DFT results

isotropic Eliashberg theory in r2SCAN run on LaAl4 (I4/mmm) finished: superconducting temperature by isotropic Eliashberg theory in r2SCAN, with any correction for spin-orbit coupling = 1.4 K
Eliashberg theory (on r2SCAN's linear response, with PBEsol's spin-orbit correction) run on Hf2ZrSi2 (Cmmm), spin-orbit: if heavy finished: superconducting temperature by isotropic Eliashberg theory in r2SCAN, with any correction for spin-orbit coupling = 0.2 K, superconducting temperature by anisotropic Eliashberg theory in r2SCAN, with any correction for spin-orbit coupling = 0.3 K, electron-phonon coupling λ = 0.37, logarithmic mean energy of the phonons that couple = 18.0 meV, Sommerfeld coefficient γ in r2SCAN, with any correction for spin-orbit coupling = 11.14 mJ/(mol K²), London penetration depth without defects in r2SCAN, with any correction for spin-orbit coupling = 69 nm